Computed values

Within r2SCAN, ScZrRhAu [#99] is found to have an average atomic basin volume of scandium from Bader analysis of 10.4 Å^3, an average atomic basin volume of zirconium from Bader analysis of 14.5 Å^3, an average atomic basin volume of rhodium from Bader analysis of 23.0 Å^3 and an average atomic basin volume of gold from Bader analysis of 25.3 Å^3.

Electrons as charge carriers in ordered In0.75Al0.25Sb [#121] was studied in HSE06+SOC, where its Seebeck coefficient at room temperature and a carrier concentration of 1e+18 cm⁻³ equals -125 μV/K, its Seebeck coefficient at room temperature and a carrier concentration of 1e+19 cm⁻³ equals -46 μV/K and its Seebeck coefficient at room temperature and a carrier concentration of 1e+20 cm⁻³ equals -64 μV/K.

LaTiAsO2 [Cmcm] was studied in r2SCAN, where its lanthanum 5d density of states at the Fermi energy per eV per lanthanum atom equals 0.001, its lanthanum 4f density of states at the Fermi energy per eV per lanthanum atom equals 0.001, its titanium 3d density of states at the Fermi energy per eV per titanium atom equals 0.019, its arsenic 4s density of states at the Fermi energy per eV per arsenic atom equals 0.00, its arsenic 4p density of states at the Fermi energy per eV per arsenic atom equals 0.035 and its oxygen 2p density of states at the Fermi energy per eV per oxygen atom equals 0.002.

Within r2SCAN, sodium sulfite (Na2SO3) [#147] (at 300 K) is found to have a volumetric heat capacity at constant volume of 2.44 MJ/(m³ K).